DFT results

We ran r²SCAN+DMFT at 600 K with a fixed double counting on FeSi2 (iron disilicide) in P4/mmm, tetragonal (double counting: fixed, bands: r2scan, kelvin: 600, wavelength: 5000) and found that its Eg from paramagnetic DMFT optics is 0.0 eV, its DMFT reflectance at 5000 nm is 81 %, its optical absorption coefficient α at λ = 5000 nm (DMFT) is 21.2 per μm, its optical spectral weight ratio SW_DMFT/SW_band (0.5 eV cutoff) is 95 %, its flat-surface solar absorptivity calculated by DMFT is 55 % and its DMFT luminous transmittance of a 10 nm thick metallic film is 29 %. In the lab, FeSi2 (orthorhombic β, Cmce) shows a band gap of 0.85 eV (298 K, direct).